First-principles data

crystal & space group & theory & result \\
\hline
W$_{4}$Zr$_{3}$HfN$_{4}$ & I4mm & HSE & volume of the unit cell 319.8 Å³; number of formula units Z 2; volume per atom 13.32 Å³ \\
WNbSrO$_{6}$ & P4/nmm & r²SCAN & volume of the unit cell (Z = 2) 241.6 Å³ \\
B-Ta2O5 & C2/c & r²SCAN & volume of the unit cell (Z = 4) 335.2 Å³ \\
NbTaAsP & Pmm2 & r2SCAN-L & volume of the unit cell 134.3 Å³; number of formula units Z 2 \\
Ni$_{2}$YSi$_{2}$ & I4/mmm & GGA-PBEsol & volume of the unit cell (10 atoms) 145.9 Å³ \\
tetragonal AlGa₂AgPr & #119 & r²SCAN & volume of the unit cell 200.9 Å³; number of atoms in the cell 10 \\
CTe$_{2}$ & Pbcn & rVV10 & volume of the unit cell (Z = 4) 404.1 Å³ \\
NbBr$_{2}$Cl$_{3}$ & C2/m & r2SCAN+rVV10 & volume of the unit cell (Z = 12) 2005 Å³ \\